## rhombohedral CuSr in R-3m
optB88-vdW results
density of states within about 0.2 eV of the Fermi level: 0.546 states/eV per atom
mean Fermi velocity: 4.960 10⁵ m/s

## Eu3Rh2B2N3 in I4/mmm
DFT (r2SCAN) results
site moments (Rh): -0.08 μB

## Na2Sn2S3 in C2/m
r2SCAN+rVV10 results
volume: 25.7 Å³/atom

## tetragonal GaCuCl4 in P-42c, temperature: 300
Boltzmann equation in r2SCAN+U+rVV10 results
mean lattice thermal conductivity at 300 K by the Boltzmann equation in r2SCAN+U: 0.75 W/(m K)
lattice thermal conductivity in its worst direction at 300 K by the Boltzmann equation in r2SCAN+U: 0.66 W/(m K)
ratio of the best direction's lattice thermal conductivity to the worst's at 300 K by the Boltzmann equation in r2SCAN+U: 1.45
mean width of the phonons, as a share of their frequency, at 300 K by the Boltzmann equation in r2SCAN+U: 5.88 %
share of the lattice thermal conductivity that is tunnelling between modes at 300 K by the Boltzmann equation in r2SCAN+U: 18.20 %

## B2 RhMg
DFT (r2SCAN) results
energy of formation: -0.47 eV/atom

## tetragonal MgCsSb in P4/nmm
r2SCAN+rVV10 results
mean phonon frequency (Cs): 58 cm-1
mean phonon frequency (Mg): 204 cm-1
mean phonon frequency (Sb): 96 cm-1

## amorphous AlHfSiOxNy (Al:Hf:Si = 52:32:16, O:N = 90:10)
r2SCAN+rVV10 results
remark: a learned potential made the glass
electronic dielectric constant: 3.50
static dielectric constant: 12.0

## MnSn2S4 in Imma
r2SCAN+SOC results
spin magnetisation: 0.32 T